Computed values

Within PBE, silver barium sulfide (Ag₂Ba₉S₈) (R-3m) is found to have a cell volume V (hexagonal axes, 57 atoms) of 1882 Å³ and a volume per atom of 33.02 Å³.